[r²SCAN+U] CaCu₂O₃ (Cmmm) (remark: without scattering by spins): a-axis lattice thermal conductivity κ_lat at 300 K (r2SCAN+U, phonon BTE) = 9.27 W/(m K), κ_lat,b (300 K, BTE, r²SCAN+U) = 7.00 W/(m K), c-axis lattice thermal conductivity at 300 K from the Boltzmann transport equation with r2SCAN+U = 4.48 W/(m K), largest principal value of the r2SCAN+U BTE lattice thermal conductivity tensor at 300 K = 9.27 W/(m K), average lattice thermal conductivity of the isotopically pure crystal at 300 K (BTE, r2SCAN+U) = 6.96 W/(m K)
[r²SCAN+U] HfWO₄ (I4₁/amd) (remark: without scattering by spins): a-axis lattice thermal conductivity κ_lat at 300 K (r2SCAN+U, phonon BTE) = 15.21 W/(m K), κ_lat,b (300 K, BTE, r²SCAN+U) = 15.21 W/(m K), c-axis lattice thermal conductivity at 300 K from the Boltzmann transport equation with r2SCAN+U = 14.62 W/(m K), largest principal value of the r2SCAN+U BTE lattice thermal conductivity tensor at 300 K = 15.21 W/(m K), average lattice thermal conductivity of the isotopically pure crystal at 300 K (BTE, r2SCAN+U) = 15.07 W/(m K)